DFT results

YIn5N6 [P-3m1] by PBEsol => unit cell volume (12 atoms) 154.3 Å³
Ir4CuAl5 [P4/mmm] by r2SCAN+D3(BJ) => unit cell volume 131.2 Å³, number of atoms in the cell 10
Sr2ZrTiS6 [P-3m1] by SevenNet-0 (machine-learned potential) => unit cell volume 243.2 Å³, number of atoms in the cell 10, volume per atom 24.32 Å³
Pd2Ir2GeSi [P-6m2] by r2SCAN => volume of the unit cell 84.62 Å³, number of formula units Z 1
BeAg2SiS4 [I-42m] by PBEsol => unit cell volume (16 atoms) 297.3 Å³
δ-CsPbI3 [Pnma] by vdW-DF-cx => unit-cell volume 876.8 Å³, number of atoms in the cell 20
VTcBr2Cl4 [C2] by r2SCAN+rVV10 => unit cell volume (Z = 2) 380.3 Å³
TaPd6Sb [P4/mmm] by PET-OMAD-S (machine-learned potential) => unit cell volume 123.6 Å³, number of formula units Z 1